Calculated properties

When BeWO₄ (beryllium tungstate) (space group Pm-3n, No. 223) is calculated with hybrid DFT (HSE06), the conventional cell volume is 837.4 Å³, the number of atoms in the cell is 36 and the volume per atom is 23.26 Å³.
When antifluorite potassium oxide is calculated with hybrid DFT (HSE06), the volume of the conventional unit cell is 261.1 Å³ and the number of atoms in the cell is 12.
We ran DFT (PBEsol) on WNb2Mo3 (space group P4/mmm) and found that its cell volume V (6 atoms) is 96.18 Å³.
We ran r2SCAN+U on MoMgNa₂O₄ (space group Pmn2₁, No. 31) and found that its unit cell volume is 205.3 Å³ and its number of formula units Z is 2.
When BaCuO₂ (barium cuprate) (space group Cmmm, No. 65) is calculated with MACE-MPA-0 (machine-learned potential), the volume of the unit cell (8 atoms) is 125.1 Å³ and the volume per atom is 15.64 Å³.
We ran r2SCAN+U on FeVP₂O₈ (space group P1, No. 1) and found that its volume of the conventional unit cell is 427.0 Å³, its number of formula units Z is 3 and its volume per atom is 11.86 Å³.
We ran DFT (PBEsol) on Lu₄CS₃ (space group Cmmm, No. 65) and found that its conventional cell volume (16 atoms) is 286.3 Å³.
We ran DFT (r2SCAN) on SnPd₃ (space group Pmmn, No. 59) and found that its unit cell volume (8 atoms) is 128.0 Å³.
When AuRbO (space group I4/mmm, No. 139) is calculated with DFT (r2SCAN), the conventional cell volume (Z = 8) is 577.9 Å³.
We ran DFT (PBEsol) on TlBa₂P₂ (space group Cmc2₁, No. 36) and found that its cell volume (20 atoms) is 627.8 Å³ and its volume per atom is 31.39 Å³.
We ran r2SCAN+rVV10 on Sn₃SrTe₄ (space group Pm-3m, No. 221) and found that its unit cell volume is 266.0 Å³ and its number of formula units Z is 1.
When LiBaBi (space group P-62m) is calculated with r2SCAN+rVV10, the conventional cell volume is 301.4 Å³ and the number of atoms in the cell is 9.
When Sn₂Sb₂Te₄S (space group P-3m1, No. 164) is calculated with DFT (r2SCAN), the volume of the conventional unit cell is 284.1 Å³ and the number of atoms in the cell is 9.
When ZnNiPtHf (space group F-43m, No. 216) is calculated with DFT (r2SCAN), the volume of the conventional unit cell is 240.8 Å³, the number of atoms in the cell is 16 and the volume per atom is 15.05 Å³.
When Al₃Ru (space group P-3m1, No. 164) is calculated with SG4, the conventional cell volume is 60.12 Å³ and the number of formula units Z is 1.
We ran hybrid DFT (HSE06) on Ba2Tc3O8 (space group Cmmm) and found that its volume of the conventional unit cell is 325.5 Å³ and its number of formula units Z is 2.
When CoLu (space group I4₁/amd, No. 141) is calculated with DFT (r2SCAN), the unit cell volume is 311.5 Å³ and the number of formula units Z is 8.
We ran PET-MAD-S 1.6 (machine-learned potential) on Zn₃Ag₂ (space group P-3m1, No. 164) and found that its unit cell volume is 86.39 Å³ and its number of atoms in the cell is 5.
When HgGa2Se2 (space group P-6m2) is calculated with r2SCAN+rVV10, the unit-cell volume is 131.3 Å³ and the number of atoms in the cell is 5.
When InCu₂ScO₄ (space group P2/m, No. 10) is calculated with DFT (PBEsol), the cell volume (8 atoms) is 105.5 Å³.
We ran DFT (PBEsol) on NiPt₂Co₆Fe₅ (space group P4mm, No. 99) and found that its unit cell volume is 161.0 Å³ and its number of formula units Z is 1.
When Nb₂InAlO₈ (space group P2, No. 3) is calculated with OFR2, the volume of the conventional unit cell is 132.5 Å³ and the number of formula units Z is 1.
We ran DFT (r2SCAN) on Mg₃CdRh₂ (space group Cmmm, No. 65) and found that its unit cell volume is 195.0 Å³ and its number of formula units Z is 2.
We ran DFT (r2SCAN) on PtNi₄Pa (space group F-43m, No. 216) and found that its unit-cell volume is 325.2 Å³ and its number of formula units Z is 4.